Simulation summary

According to r²SCAN with independent particles and HSE06's gap, triclinic Al8AgY23O48 (No. 1) (gap: HSE06, wavelength: 589, thickness: 500) has a spread in the absorption edge across light polarizations of 0.33 eV, an absorption coefficient at 589 nm of 0.00 per μm, a photovoltaic efficiency limit for an absorber thickness of 500 nm of 17.2 % and an ε∞ (IPA) of 3.70.
According to r²SCAN with independent particles and G0W0's gap, Mg2ScAsSe2 (P3m1) has a spread in the absorption edge across light polarizations of 0.19 eV, an ε∞ (IPA) of 7.70, a photovoltaic efficiency limit for an absorber thickness of 500 nm of 4.6 % and an absorption coefficient at 589 nm of 0.00 per μm.